Computed values

Task: estimate the r2SCAN+rVV10 result for S4At2O15 [P1].
Answer: S 3p electron count per atom (filled states) 1.3, VBM-referenced center of mass of the occupied S 3p partial DOS -6.76 eV, At 6p electron count per atom (filled states) 3.2, VBM-referenced center of mass of the occupied At 6p partial DOS -2.98 eV, O 2p electron count per atom (filled states) 4.8 and VBM-referenced center of mass of the occupied O 2p partial DOS -3.61 eV

Q: What does DFT (r2SCAN) give for Gd2O3 [R-3c]?
A: The Gd 5d electron count per atom (filled states) is 1.2, the VBM-referenced center of mass of the occupied Gd 5d partial DOS is -1.99 eV, the Gd 4f electron count per atom (filled states) is 7.1, the VBM-referenced center of mass of the occupied Gd 4f partial DOS is -1.93 eV, the O 2p electron count per atom (filled states) is 4.9 and the VBM-referenced center of mass of the occupied O 2p partial DOS is -1.43 eV.

Q: What does DFT (r2SCAN) give for Au4GaSb (gold gallium antimonide) [P-1]?
A: The Au 5d electron count per atom (filled states) is 9.7, the DOS-weighted average of E − EF over occupied Au 5d states is -4.68 eV, the Ga 4s electron count per atom (filled states) is 1.5, the DOS-weighted average of E − EF over occupied Ga 4s states is -6.35 eV, the Ga 4p electron count per atom (filled states) is 2.2 and the DOS-weighted average of E − EF over occupied Ga 4p states is -4.13 eV.

Task: estimate the DFT (r2SCAN) result for V5Fe6Ni intermetallic [Immm].
Answer: V 3d electron count per atom (filled states) 3.9, DOS-weighted average of E − EF over occupied V 3d states -2.45 eV, Fe 3d electron count per atom (filled states) 6.7, DOS-weighted average of E − EF over occupied Fe 3d states -3.12 eV, Ni 3d electron count per atom (filled states) 8.8 and DOS-weighted average of E − EF over occupied Ni 3d states -2.32 eV

Q: What does DFT (r2SCAN) give for HfV2 intermetallic [I4_122]?
A: The Hf 5d electron count per atom (filled states) is 3.1, the DOS-weighted average of E − EF over occupied Hf 5d states is -1.35 eV, the V 3d electron count per atom (filled states) is 3.9 and the DOS-weighted average of E − EF over occupied V 3d states is -1.25 eV.

Task: estimate the DFT (r2SCAN) result for Zr5Co3 intermetallic [P6_3/mcm].
Answer: Zr 4d electron count per atom (filled states) 3.1, DOS-weighted average of E − EF over occupied Zr 4d states -2.02 eV, Co 3d electron count per atom (filled states) 7.9 and DOS-weighted average of E − EF over occupied Co 3d states -2.08 eV

Q: What does r2SCAN+U give for CrAsO4 [I4_1md]?
A: The O 2p electron count per atom (filled states) is 4.9 and the VBM-referenced center of mass of the occupied O 2p partial DOS is -4.20 eV.

Task: estimate the DFT (r2SCAN) result for Ba3IrZn2 intermetallic [Pnma].
Answer: Ba 5p electron count per atom (filled states) 6.0, DOS-weighted average of E − EF over occupied Ba 5p states -14.28 eV, Ir 5d electron count per atom (filled states) 8.8, DOS-weighted average of E − EF over occupied Ir 5d states -2.13 eV, Zn 3d electron count per atom (filled states) 10 and DOS-weighted average of E − EF over occupied Zn 3d states -7.38 eV

Task: estimate the DFT (r2SCAN) result for Pt6AgAuB2 [P6/mmm].
Answer: B 2p electron count per atom (filled states) 2.5 and DOS-weighted average of E − EF over occupied B 2p states -5.73 eV

Task: estimate the DFT (r2SCAN) result for LiScPdIn intermetallic [F-43m].
Answer: Sc 3d electron count per atom (filled states) 1.7, DOS-weighted average of E − EF over occupied Sc 3d states -1.64 eV, Pd 4d electron count per atom (filled states) 9.3, DOS-weighted average of E − EF over occupied Pd 4d states -3.24 eV, In 5s electron count per atom (filled states) 1.2 and DOS-weighted average of E − EF over occupied In 5s states -5.81 eV

Task: estimate the DFT (r2SCAN) result for Pt6Ag5 [C2/m].
Answer: Pt 5d electron count per atom (filled states) 9.1, DOS-weighted average of E − EF over occupied Pt 5d states -2.86 eV, Ag 4d electron count per atom (filled states) 9.8 and DOS-weighted average of E − EF over occupied Ag 4d states -4.40 eV

Task: estimate the DFT (r2SCAN) result for Mg2Ir3Si (magnesium iridium silicide) [R-3m].
Answer: Ir 5d electron count per atom (filled states) 8.3, DOS-weighted average of E − EF over occupied Ir 5d states -2.86 eV, Si 3p electron count per atom (filled states) 2.9 and DOS-weighted average of E − EF over occupied Si 3p states -4.79 eV

Q: What does r2SCAN+rVV10 give for BC9N2Br2Cl5F2 [P-1]?
A: The B 2p electron count per atom (filled states) is 1.0, the VBM-referenced center of mass of the occupied B 2p partial DOS is -7.00 eV, the C 2p electron count per atom (filled states) is 2.4, the VBM-referenced center of mass of the occupied C 2p partial DOS is -5.70 eV, the N 2p electron count per atom (filled states) is 3.5 and the VBM-referenced center of mass of the occupied N 2p partial DOS is -6.08 eV.

Q: What does DFT (r2SCAN) give for MnNiPd14 intermetallic [P4/mmm]?
A: The Mn 3d electron count per atom (filled states) is 5.4, the DOS-weighted average of E − EF over occupied Mn 3d states is -2.78 eV, the Ni 3d electron count per atom (filled states) is 8.7, the DOS-weighted average of E − EF over occupied Ni 3d states is -2.06 eV, the Pd 4d electron count per atom (filled states) is 9.3 and the DOS-weighted average of E − EF over occupied Pd 4d states is -2.64 eV.

Task: estimate the DFT (r2SCAN) result for KCo2As2 (potassium cobalt arsenide) [I4/mmm].
Answer: K 3p electron count per atom (filled states) 6.0, DOS-weighted average of E − EF over occupied K 3p states -15.23 eV, Co 3d electron count per atom (filled states) 8.0, DOS-weighted average of E − EF over occupied Co 3d states -2.24 eV, As 4s electron count per atom (filled states) 1.7 and DOS-weighted average of E − EF over occupied As 4s states -11.81 eV

Q: What does r2SCAN+rVV10 give for Tl3Ba2PaS6 (thallium barium protactinium sulfide) [C2/m]?
A: The Tl 6s electron count per atom (filled states) is 1.9, the VBM-referenced center of mass of the occupied Tl 6s partial DOS is -3.92 eV, the Tl 6p electron count per atom (filled states) is 0.9, the Ba 5p electron count per atom (filled states) is 6.0, the VBM-referenced center of mass of the occupied Ba 5p partial DOS is -12.14 eV and the Pa 6d electron count per atom (filled states) is 2.8.

Q: What does DFT (r2SCAN) give for LaRhGa2Al4 [P4/mmm]?
A: The Ga 4s electron count per atom (filled states) is 1.0, the DOS-weighted average of E − EF over occupied Ga 4s states is -6.94 eV, the Ga 4p electron count per atom (filled states) is 2.3, the DOS-weighted average of E − EF over occupied Ga 4p states is -2.96 eV, the Al 3p electron count per atom (filled states) is 2.0 and the DOS-weighted average of E − EF over occupied Al 3p states is -3.58 eV.

Q: What does DFT (r2SCAN) give for Y4GeP3 [Pm-3m]?
A: The Y 4d electron count per atom (filled states) is 2.0, the Ge 4s electron count per atom (filled states) is 1.4, the DOS-weighted average of E − EF over occupied Ge 4s states is -7.63 eV, the Ge 4p electron count per atom (filled states) is 3.0, the DOS-weighted average of E − EF over occupied Ge 4p states is -1.13 eV and the P 3p electron count per atom (filled states) is 4.0.

Task: estimate the r2SCAN+rVV10 result for K6AtCl5 [C2/m].
Answer: K 3p electron count per atom (filled states) 6.0, VBM-referenced center of mass of the occupied K 3p partial DOS -11.93 eV, At 6p electron count per atom (filled states) 5.7, VBM-referenced center of mass of the occupied At 6p partial DOS -0.14 eV, Cl 3p electron count per atom (filled states) 5.8 and VBM-referenced center of mass of the occupied Cl 3p partial DOS -1.42 eV

Q: What does DFT (r2SCAN) give for YGaAl2 [Cmcm]?
A: The Al 3p electron count per atom (filled states) is 2.1 and the DOS-weighted average of E − EF over occupied Al 3p states is -2.95 eV.

Q: What does DFT (r2SCAN) give for SrRuO3 (strontium ruthenium oxide) [P2_1/m]?
A: The Ru 4d electron count per atom (filled states) is 6.0, the VBM-referenced center of mass of the occupied Ru 4d partial DOS is -3.29 eV, the O 2p electron count per atom (filled states) is 5.0 and the VBM-referenced center of mass of the occupied O 2p partial DOS is -3.82 eV.

Q: What does DFT (r2SCAN) give for Hf2Ni2SnGe (hafnium nickel tin germanide) [Pm]?
A: The Hf 5d electron count per atom (filled states) is 3.1, the VBM-referenced center of mass of the occupied Hf 5d partial DOS is -2.29 eV, the Ni 3d electron count per atom (filled states) is 8.8, the VBM-referenced center of mass of the occupied Ni 3d partial DOS is -2.24 eV, the Sn 5s electron count per atom (filled states) is 1.3 and the VBM-referenced center of mass of the occupied Sn 5s partial DOS is -7.92 eV.

Task: estimate the DFT (r2SCAN) result for YPd2Ge2 (yttrium palladium germanide) [I4/mmm].
Answer: Ge 4p electron count per atom (filled states) 3.0 and DOS-weighted average of E − EF over occupied Ge 4p states -3.56 eV

Q: What does DFT (r2SCAN) give for LaAg3Zn intermetallic [I4mm]?
A: The Zn 3d electron count per atom (filled states) is 10 and the DOS-weighted average of E − EF over occupied Zn 3d states is -7.55 eV.

Task: estimate the r2SCAN+rVV10 result for Ba2MgCu2 intermetallic [R-3m].
Answer: Ba 5p electron count per atom (filled states) 6.0, DOS-weighted average of E − EF over occupied Ba 5p states -14.45 eV, Cu 3d electron count per atom (filled states) 9.9 and DOS-weighted average of E − EF over occupied Cu 3d states -3.01 eV

Task: estimate the r2SCAN+rVV10 result for Cs4PaU3S12 (cesium protactinium uranium sulfide) [Im-3m].
Answer: Cs 5p electron count per atom (filled states) 6.0, VBM-referenced center of mass of the occupied Cs 5p partial DOS -7.24 eV, Pa 6d electron count per atom (filled states) 2.8, Pa 5f electron count per atom (filled states) 1.7, VBM-referenced center of mass of the occupied Pa 5f partial DOS -1.59 eV and U 6d electron count per atom (filled states) 2.7

Task: estimate the r2SCAN+rVV10 result for La3AuTe2 (lanthanum gold telluride) [C2/m].
Answer: La 5d electron count per atom (filled states) 2.2, DOS-weighted average of E − EF over occupied La 5d states -2.45 eV, La 4f electron count per atom (filled states) 0.2, DOS-weighted average of E − EF over occupied La 4f states -2.42 eV, Au 5d electron count per atom (filled states) 9.5 and DOS-weighted average of E − EF over occupied Au 5d states -5.10 eV

Task: estimate the DFT (r2SCAN) result for Sc3AgN (scandium silver nitride) [I4/mcm].
Answer: Sc 3d electron count per atom (filled states) 1.8, DOS-weighted average of E − EF over occupied Sc 3d states -1.85 eV, Ag 4d electron count per atom (filled states) 9.7, DOS-weighted average of E − EF over occupied Ag 4d states -5.08 eV, N 2p electron count per atom (filled states) 4.3 and DOS-weighted average of E − EF over occupied N 2p states -4.06 eV

Q: What does r2SCAN+rVV10 give for Rb(NH3)2Br [C2/c]?
A: The Rb 4p electron count per atom (filled states) is 6.0, the VBM-referenced center of mass of the occupied Rb 4p partial DOS is -9.09 eV, the N 2p electron count per atom (filled states) is 4.4, the VBM-referenced center of mass of the occupied N 2p partial DOS is -3.84 eV, the H 1s electron count per atom (filled states) is 0.5 and the VBM-referenced center of mass of the occupied H 1s partial DOS is -5.67 eV.

Q: What does DFT (r2SCAN) give for Gd3TaO7 [Pnma]?
A: The Gd 5d electron count per atom (filled states) is 1.1, the VBM-referenced center of mass of the occupied Gd 5d partial DOS is -2.48 eV, the Gd 4f electron count per atom (filled states) is 7.1, the VBM-referenced center of mass of the occupied Gd 4f partial DOS is -2.34 eV, the Ta 5d electron count per atom (filled states) is 2.3 and the VBM-referenced center of mass of the occupied Ta 5d partial DOS is -4.02 eV.

Q: What does r2SCAN+U give for Pb2NiP2O8 [P2_1/c]?
A: The P 3p electron count per atom (filled states) is 1.0, the VBM-referenced center of mass of the occupied P 3p partial DOS is -5.19 eV, the O 2p electron count per atom (filled states) is 5.0 and the VBM-referenced center of mass of the occupied O 2p partial DOS is -2.99 eV.

Q: What does DFT (r2SCAN) give for ScPdCuAu intermetallic [I-4m2]?
A: The Au 5d electron count per atom (filled states) is 9.6 and the DOS-weighted average of E − EF over occupied Au 5d states is -5.39 eV.